Computed values

When Hf3ZrN4 [Pm-3m] is calculated with revPBE, the volume of the unit cell is 95.34 Å³ and the number of formula units Z is 1.

When zinc-blende MgSe is calculated with GGA-PBEsol, the unit cell volume (8 atoms) is 209.2 Å³.

We ran r²SCAN+SOC on LaAuGe [P63mc, No. 186] and found that its unit-cell volume (6 atoms) is 142.9 Å³ and its volume per atom is 23.82 Å³.

When FeRhPt [I4mm, No. 107] is calculated with GGA-PBEsol (remark: not the ground state), the cell volume V is 79.92 Å³ and the number of atoms in the cell is 6.

When NbMo2 [Fmmm, No. 69] is calculated with GGA-PBE, the conventional cell volume (12 atoms) is 197.1 Å³.

We ran r²SCAN on TiSiTe [P4/nmm, No. 129] and found that its cell volume V (6 atoms) is 125.4 Å³.

We ran GGA-PBEsol on MoRhCu [Imm2] and found that its unit cell volume (Z = 2) is 80.22 Å³.

We ran r²SCAN+SOC on CrMo3Ru2 [R-3m, No. 166] and found that its cell volume (hexagonal axes) is 263.1 Å³ and its number of formula units Z is 3.